First-principles data

rhombohedral RhCo$_{4}$ (#166), (10$\bar{1}$1) face, thickness t = 4.4 Å / PBEsol / magnetization M 1.6 Bohr magnetons per atom
orthorhombic BaCuGe$_{3}$ (#42) / MACE-MPA-0 (machine-learned potential) / volume per atom 22 Å^3/atom
Cd4Te3Se (Pmm2), F on Te's site, site 1c at 0.5 0 0.26, in the growth that favours it most / r²SCAN+rVV10 with HSE06 band edges / defect formation enthalpy with the Fermi energy at midgap 1.09 eV
orthorhombic Pt$_{2}$GaSb (#59) / r2SCAN / formation energy from the elements -0.6 eV atom⁻¹
TmYAg2Te4 (Cmm2) / r²SCAN+rVV10 shifted to the HSE06 gap / index of refraction along a at a wavelength of 589 nm 3.75 / n$_{b}$(589 nm) 3.75 / refractive index n$_{c}$ at 589 nm 3.67
orthorhombic SrTeO$_{4}$ (#60), holes in the valence band / HSE06 + spin-orbit coupling / absolute Seebeck coefficient S(T = 600 K) at doping level N = 1e+18 cm⁻³ 806 μV/K / absolute Seebeck coefficient S(T = 600 K) at doping level N = 1e+19 cm⁻³ 607 μV/K / absolute Seebeck coefficient S(T = 600 K) at doping level N = 1e+20 cm⁻³ 409 μV/K / absolute Seebeck coefficient S(T = 600 K) at doping level N = 1e+21 cm⁻³ 216 μV/K
tetragonal Nd$_{2}$Mn$_{3}$FeSi$_{4}$ (#115) / r2SCAN / volume per atom 17 Å^3/atom
orthorhombic Ho$_{2}$SiO$_{4}$S (#57), temp. 300 K / r2SCAN / single-grain lattice thermal conductivity κ$_{l}$ (a axis, 100 nm grain) 2.1 W/(m·K) / phonon thermal conductivity in the b direction inside one 100 nm grain 3.8 W/(m·K) / intragranular κ$_{lat}$ along the c axis (grain size 100 nm) 2.1 W/(m·K)
Sr4PBiO (I4mm) / HSE06 / bulk modulus B 43 GPa
hexagonal CeHPo (#187) / r2SCAN / energy separation to the next valence band of the same spin 0.00 eV
rhombohedral K$_{2}$Sn(OH)$_{6}$ (#148) / r2SCAN / shear modulus μ 16.9 GPa / Young's modulus (Y) 44.3 GPa / Poisson's ratio (μ) 0.31 / density 3.18 g/cm3 / bulk modulus 38.4 GPa / elastic anisotropy index Aᵁ 2.1; vs experiment: density = 3.197 g/cm³ (trigonal)
YSbTe (I4/mmm) / r²SCAN+rVV10 / mean Bader charge on yttrium atoms 1.78 e / mean Bader charge on antimony atoms -0.56 e / mean Bader charge on tellurium atoms -1.22 e